DFT results

With r²SCAN, we obtain for Ca5MgAu6 (Immm) a bulk elastic modulus of 58 GPa.
With HSE06, we obtain for tetragonal YAuZn₂Ge (No. 107) a density of states within about 0.2 eV of the Fermi energy of 0.215 states/eV per atom.
With SCAN, we obtain for tetragonal divanadium nitride (V₂N) (No. 136) a density of states within about 0.2 eV of the Fermi energy of 0.849 states/eV per atom.
Calculations on trigonal Ba₃Tb₂IrO₉ (No. 164) with r²SCAN yield a basal-plane hole effective mass of 2.8 m₀ and a m_h* (∥ c) of 3.7 m₀.
With r²SCAN, we obtain for Sc6TeSe3 (P21/m) a logarithmic derivative of the magnetic moment with respect to volume of 0.35 and a bulk modulus of 73.0 GPa.
With r²SCAN, we obtain for tetragonal Sr₂Cu₆Sb₅ (No. 139) a C_abs/V of a small sphere in water (400–700 nm) of 13 μm²/μm³ and a C_abs/V of a small sphere in water (700–1350 nm) of 5.3 μm²/μm³.
Calculations on orthorhombic Mg₅AgIn₂ (No. 44) with r²SCAN yield an imaginary part of the interband dielectric function at 0.5 eV of 121, an imaginary part of the interband dielectric function at 0.75 eV of 91, an imaginary part of the interband dielectric function at 1 eV of 73, an imaginary part of the interband dielectric function at 1.25 eV of 53, an imaginary part of the interband dielectric function at 1.5 eV of 38 and an imaginary part of the interband dielectric function at 2 eV of 17.
With r²SCAN + spin-orbit coupling, we obtain for cubic Ba₂BiScO₆ (No. 225) a spin-orbit-induced spin splitting in the valence band of 0.00 meV, a VB spin-splitting coefficient α of 0.00 eV Å, a conduction-band spin splitting of 0.00 meV and a SOC-induced spin-splitting parameter α (conduction band) of 0.00 eV Å.